Zn2SnO4 in P4122 / r²SCAN / specific heat c at T = 300 K: 0.443 J/g·K
rhombohedral ordered Hg0.5Cd0.5Te in R3m, No. 160 / r2SCAN+rVV10 / specific heat c at T = 300 K: 0.172 J/g·K